First-principles data

compound & symmetry & case & method & remark & result \\
\hline
La4Zn3Sb8 & I-42m & - & r²SCAN+rVV10 & - & Sb 5s orbital occupancy per atom 1.6; antimony 5s band centre (filled states only, Fermi level at zero) -9.64 eV; Sb 5p orbital occupancy per atom 3.7; antimony 5p band centre (filled states only, Fermi level at zero) -2.98 eV \\
ordered LaTe0.25S0.75 & P63/mmc & - & r²SCAN+rVV10 & metallic, and in good metals electrons carry most of the heat & bulk-to-shear modulus ratio 1.98; speed of longitudinal sound waves 4.71 km s⁻¹; transverse acoustic velocity 2.59 km s⁻¹; Debye velocity 2.89 km s⁻¹; Debye temperature θD 286 K; glass limit of κ_lat 0.61 W/m-K \\
V8Ru & I4/mmm & (110) slab, film 12.6 angstroms in thickness & HSE06 & doubtful: it includes the strain energy of another functional's geometry & surface energy per unit area 2.98 J/m2 \\
Ag3BiO3 & I41 & Cl substitutional on O, Wyckoff site 8b, x = 0.04, y = 0.28, z = 0.65, at equilibrium with the host's decomposition phases & r²SCAN with HSE06 band edges & further charges may be stable & charge-state +1 formation energy (EF at the VB maximum) 0.47 eV; charge-state -1 formation energy (EF at the VB maximum) 4.49 eV \\
Na2VMnH6 & P4/mnc & - & r²SCAN+rVV10 & - & crystallographic density Dx 2.59 g/cm³; formation energy with respect to competing phases 29 meV atom⁻¹; cohesive energy 2.68 eV/atom \\
Ag2IrO4 & C2/m & - & r²SCAN & - & silver electric field gradient (Vzz) -10.5 ×10²¹ V/m²; asymmetry parameter η of the Ag EFG tensor 0.28 \\
Zn11In & I41/amd & - & r²SCAN & - & hyperbolic window width 0.00 eV; mean imaginary part of the interband dielectric function from 800 to 2500 nm 97 \\
Cu2SiSe3 & Cc & Pm substitutional on Cu, 4a site at x = 0, y = 0.09, z = 0, growth conditions giving the lowest defect formation energy & r²SCAN with HSE06 band edges & further charges may be stable & defect formation energy E^f for a mid-gap Fermi level 3.21 eV \\